formula  theory  remark  result
cubic YB$_{6}$(111) grown on cubic ZnGa$_{2}$O$_{4}$(111)  r²SCAN+rVV10  this method failed a lab check: work of separation  work of separation W$_{sep}$ 2.04 J m⁻²
bcc Ta(111) grown on hexagonal Ti$_{2}$AlC(0001)  r²SCAN+rVV10  -  work of separation W$_{sep}$ 4.09 J m⁻²; shortest interatomic distance across the interface 2.60 angstrom; work function of the film minus that of the substrate -0.88 eV
fcc Au(100) grown on orthorhombic FeSe$_{2}$(101)  r²SCAN+rVV10  this method failed a lab check: work of separation  work of separation W$_{sep}$ 1.30 J m⁻²
Hf(0001) in contact with polar orthorhombic hafnia-type HfO$_{2}$(210)  r²SCAN+rVV10  this method failed a lab check: a work of adhesion's change between two substrates  work of separation W$_{sep}$ 2.08 J m⁻²; metal–substrate work of adhesion W$_{a}$ (not exceeding 2σ_metal) 2.08 J m⁻²; θ$_{c}$ 92 °
α2-Ti$_{3}$Al(0001) grown on L12 ScRh$_{3}$(111)  r²SCAN+rVV10  -  work of separation W$_{sep}$ 5.27 J m⁻²; shortest interatomic distance across the interface 2.49 angstrom; work function of the film minus that of the substrate 0.13 eV
tetragonal Nb$_{4}$O$_{5}$(100) grown on tetragonal AlInP$_{2}$(100) [zincblende (110)]  r²SCAN+rVV10  this method failed a lab check: work of separation  work of separation W$_{sep}$ 2.25 J m⁻²
Pnma TiB(210) on P21/m MoTe2(001)  r²SCAN+rVV10  -  work of separation W$_{sep}$ 1.12 J m⁻²; shortest interatomic distance across the interface 2.47 angstrom; work function of the film minus that of the substrate -0.49 eV
cubic ZrRu(110) grown on cubic CsF(100)  r²SCAN+rVV10  this method failed a lab check: work of separation  work of separation W$_{sep}$ 0.72 J m⁻²
rock-salt LiF(100) grown on cubic ScNiSb(110), coincidence cell 3  r²SCAN+rVV10  -  work of separation W$_{sep}$ 0.460 J m⁻²; shortest interatomic distance across the interface 2.16 angstrom; dipole potential step across the interface -1.89 eV
cubic BaSnO$_{3}$(100) grown on cubic SrZrO$_{3}$(100)  r²SCAN+rVV10  -  work of separation W$_{sep}$ 3.18 J m⁻²; shortest interatomic distance across the interface 2.00 angstrom; dipole potential step across the interface 0.954 eV
tetragonal Mo$_{3}$B$_{2}$(100) grown on monoclinic Co$_{2}$Al$_{9}$(001)  r²SCAN+rVV10  -  work of separation W$_{sep}$ 4.88 J m⁻²; shortest interatomic distance across the interface 2.10 angstrom; work function of the film minus that of the substrate -0.518 eV
orthorhombic TiGe$_{2}$(010) grown on fcc Au(111)  r²SCAN+rVV10  -  work of separation W$_{sep}$ 2.31 J m⁻²; shortest interatomic distance across the interface 2.50 angstrom; work function of the film minus that of the substrate -0.61 eV
P-3m1 Zr5Te6(10-11) on Fm-3m Pt(100)  r²SCAN+rVV10  -  work of separation W$_{sep}$ 3.00 J m⁻²; shortest interatomic distance across the interface 2.57 angstrom; work function of the film minus that of the substrate -1.76 eV
Ag(111) in contact with SrO(001)  r²SCAN+rVV10  this method failed a lab check: a work of adhesion's change between two substrates  work of separation W$_{sep}$ 0.73 J m⁻²; metal–substrate work of adhesion W$_{a}$ (not exceeding 2σ_metal) 0.73 J m⁻²; θ$_{c}$ 114 °
Mg(0001) in contact with V-ended V$_{2}$AlC(0001)  r²SCAN+rVV10  -  work of separation W$_{sep}$ 2.72 J m⁻²; metal–substrate work of adhesion W$_{a}$ (not exceeding 2σ_metal) 1.33 J m⁻²; θ$_{c}$ 0 °; film–substrate separation 2.46 angstrom
I-42d AgInS2(101) on C2/c Ba2ZnO3(010)  r²SCAN+rVV10  -  work of separation W$_{sep}$ 0.738 J m⁻²; shortest interatomic distance across the interface 2.02 angstrom; dipole potential step across the interface 2.51 eV
cubic LaN(100) grown on rhombohedral Al$_{2}$O$_{3}$(11-23)  r²SCAN+rVV10  -  work of separation W$_{sep}$ 2.20 J m⁻²; shortest interatomic distance across the interface 1.82 angstrom; dipole potential step across the interface -0.72 eV
hexagonal Hf(0001) grown on trigonal BaMg$_{2}$Bi$_{2}$(0001)  r²SCAN+rVV10  this method failed a lab check: work of separation  work of separation W$_{sep}$ 1.79 J m⁻²
Cu(111) in contact with CaWO$_{4}$(001)  r²SCAN+rVV10  this method failed a lab check: a work of adhesion's change between two substrates  work of separation W$_{sep}$ 0.520 J m⁻²; metal–substrate work of adhesion W$_{a}$ (not exceeding 2σ_metal) 0.523 J m⁻²; θ$_{c}$ 136 °
hexagonal WN(10-12) grown on cubic AlAs(100)  r²SCAN+rVV10  this method failed a lab check: work of separation  work of separation W$_{sep}$ 3.20 J m⁻²
hexagonal TaB$_{2}$(10-11) grown on rhombohedral HgIn(01-12)  r²SCAN+rVV10  -  work of separation W$_{sep}$ 1.45 J m⁻²; shortest interatomic distance across the interface 2.37 angstrom; work function of the film minus that of the substrate 0.45 eV
Pbcn CaNb2O6(010) on P-43m Cu3VS4(110)  r²SCAN+rVV10  -  work of separation W$_{sep}$ 0.81 J m⁻²; shortest interatomic distance across the interface 1.91 angstrom; dipole potential step across the interface 0.50 eV
hexagonal AlB$_{2}$(0001) grown on monoclinic Te$_{2}$O$_{5}$(001)  r²SCAN+rVV10  this method failed a lab check: work of separation  work of separation W$_{sep}$ 2.18 J m⁻²
monoclinic XeF$_{4}$(10-2) grown on cubic InP(110)  r²SCAN+rVV10  -  work of separation W$_{sep}$ 2.52 J m⁻²; shortest interatomic distance across the interface 1.60 angstrom; dipole potential step across the interface 3.73 eV
R-3m Bi4Se3(0001) on Fm-3m Cu(100), fit 3  r²SCAN+rVV10  -  work of separation W$_{sep}$ 1.17 J m⁻²; shortest interatomic distance across the interface 2.61 angstrom; work function of the film minus that of the substrate -0.167 eV
Pu2C3-type Y$_{2}$C$_{3}$(110) grown on L21 Co$_{2}$FeAl(110)  r²SCAN+rVV10  -  work of separation W$_{sep}$ 2.65 J m⁻²; shortest interatomic distance across the interface 2.02 angstrom; work function of the film minus that of the substrate -1.76 eV
rhombohedral MnTiO$_{3}$(10-14) grown on cubic InP(110)  r²SCAN+rVV10  -  work of separation W$_{sep}$ 0.704 J m⁻²; shortest interatomic distance across the interface 2.15 angstrom; dipole potential step across the interface -0.108 eV
tetragonal Ga$_{2}$AsP(100) [zincblende (110)] grown on rhombohedral RbYS$_{2}$(11-20)  r²SCAN+rVV10  -  work of separation W$_{sep}$ 0.665 J m⁻²; shortest interatomic distance across the interface 2.37 angstrom; dipole potential step across the interface 1.67 eV
tetragonal Hf$_{2}$Si(101) grown on orthorhombic Sb$_{2}$Se$_{3}$(101)  r²SCAN+rVV10  this method failed a lab check: work of separation  work of separation W$_{sep}$ 2.30 J m⁻²
cubic MgSe(100) grown on monoclinic TaON(111)  r²SCAN+rVV10  -  work of separation W$_{sep}$ 0.825 J m⁻²; shortest interatomic distance across the interface 2.00 angstrom; dipole potential step across the interface -0.405 eV
triclinic Ca$_{2}$V$_{2}$O$_{7}$(001) grown on stannite Ag$_{2}$ZnSnS$_{4}$(110)  r²SCAN+rVV10  -  work of separation W$_{sep}$ 0.48 J m⁻²; shortest interatomic distance across the interface 2.00 angstrom; dipole potential step across the interface -0.31 eV
C40 TaGe$_{2}$(10-10) grown on B2 HoRh(110)  r²SCAN+rVV10  -  work of separation W$_{sep}$ 3.28 J m⁻²; shortest interatomic distance across the interface 2.43 angstrom; work function of the film minus that of the substrate 0.240 eV